{"formula": "ordered Sr0.5Ca1.5NBr", "sg": "Pm, #6", "xc": "at 1064 nm, r2SCAN carried to HSE06's gap by Miller's rule", "largest d for like polarisations at 1064 nm [pm/V]": 3.47, "powder's d at 1064 nm [pm/V]": 2.23, "phase-matched d²/n³ at 1064 nm [pm²/V²]": 0.00, "phase-matched effective d at 1064 nm in the best direction [pm/V]": 0.00}